Crystal; Symmetry; Method; Critical temperature for superconductivity with Coulomb parameter μ* = 0.10 [K]; Critical temperature for superconductivity with Coulomb parameter μ* = 0.16 [K]
HfSb; P213; PBEsol with spin–orbit coupling; 0.00; 0.00
hafnium; P6_3/mmc; r²SCAN; 5.3; 3.1
Ge2Pd2Y; I4/mmm; r²SCAN; 1.6; 0.51
Ca6NOSn2; Fm-3m; PBEsol with spin–orbit coupling; 0.00; 0.00
N2ScZr; R-3m; r²SCAN; 6.8; 2.4
TiCuGe; Pnma; r²SCAN; 0.11; 0.00
Ge3Ni2Y3; Cmcm; r²SCAN; 0.00; 0.00
N5Ta4; I4/m; r²SCAN; 13; 9.9
Al16Ni7Ti6; Fm-3m; r²SCAN; 0.00; 0.00
ditantalum silicide; I4/mcm; PBEsol with spin–orbit coupling; 0.00; 0.00
ordered Hf0.25Zr0.75C; Pm-3m; r²SCAN; 0.00; 0.00
tetratin triphosphide; R-3m; r²SCAN; 1.1; 0.22